formula & space group & method & result \\
\hline
CdGe₂MgO₆ & No. 146 & SevenNet-l3i5+D3(BJ) (machine-learned potential) & volume of the unit cell (hexagonal axes, 30 atoms) 320.9 Å³; volume per atom 10.70 Å³ \\
indium orthovanadate (InVO₄) & No. 88 & PET-OMAD-S (machine-learned potential) & unit cell volume 261.9 Å³; number of formula units Z 4; volume per atom 10.91 Å³ \\
CeCl₂F₆ & No. 8 & DFT (r2SCAN) & unit cell volume (18 atoms) 306.9 Å³; volume per atom 17.05 Å³ \\
BaCe₄Y₄ & No. 139 & DFT (r2SCAN) & volume of the unit cell (Z = 2) 586.4 Å³ \\
AsK₂PPb₂ & No. 160 & SevenNet-l3i5 (machine-learned potential) & unit cell volume (hexagonal axes) 628.8 Å³; number of formula units Z 3 \\
IrS₂Tl & No. 194 & BEEF-vdW & cell volume V 171.2 Å³; number of formula units Z 2 \\
MoS₂Se₂W & No. 6 & PET-OMat-S+D3(BJ) (machine-learned potential) & unit cell volume 224.6 Å³; number of atoms in the cell 12 \\
CaCu₄Sn & No. 216 & DFT (r2SCAN) & cell volume (Z = 4) 371.3 Å³ \\
K4ZnP2 & R-3m & DFT (PBEsol) & conventional cell volume (hexagonal axes) 698.1 Å³; number of atoms in the cell 21; volume per atom 33.24 Å³ \\
zirconium oxide (ZrO₂) & No. 87 & SevenNet-0 (machine-learned potential) & cell volume V (24 atoms) 366.9 Å³ \\
Ge₁₅Sn & No. 156 & DFT (PBEsol) & conventional cell volume 376.4 Å³; number of formula units Z 1 \\
Mo2O2I7Br & P1 & DFT-LDA & unit-cell volume (12 atoms) 332.8 Å³; volume per atom 27.74 Å³ \\
Zn6Si2NF & Fm-3m & WC & unit cell volume (Z = 4) 567.7 Å³ \\
Ba₂Ca₃N₆Si₂ & No. 12 & DFT (r2SCAN) & cell volume 434.7 Å³; number of atoms in the cell 26; volume per atom 16.72 Å³ \\
As₂In₅P₃ & No. 119 & DFT (PBE) & unit cell volume 553.5 Å³; number of formula units Z 2; volume per atom 27.67 Å³ \\
AgNi₂Sn & No. 40 & PET-MAD-S 1.6 (machine-learned potential) & unit-cell volume 232.0 Å³; number of atoms in the cell 16 \\
marcasite FeS2 & Pnnm & PET-OMAD-S (machine-learned potential) & volume of the conventional unit cell 77.98 Å³; number of formula units Z 2 \\
PdRhZn₆ & No. 69 & DFT (r2SCAN) & cell volume 444.2 Å³; number of atoms in the cell 32 \\
RbNbF6 & Fm-3m & DFT (PBE) & cell volume V 871.4 Å³; number of formula units Z 4; volume per atom 27.23 Å³ \\
Ba4ZnIr2O10 & Cmc21 & DFT (r2SCAN) & unit cell volume 1031 Å³; number of formula units Z 4 \\
dinickel boride (Ni₂B) & No. 140 & DFT (r2SCAN) & cell volume (Z = 4) 102.4 Å³ \\
Co₄Sb₃SnTi₄ & No. 215 & DFT (r2SCAN) & volume of the conventional unit cell 202.0 Å³; number of atoms in the cell 12 \\
Ga₂In₂N₅Sc & No. 8 & DFT (r2SCAN) & conventional cell volume (20 atoms) 271.1 Å³ \\
PbSn₃ & No. 122 & DFT (r2SCAN) & volume of the conventional unit cell (Z = 4) 463.4 Å³ \\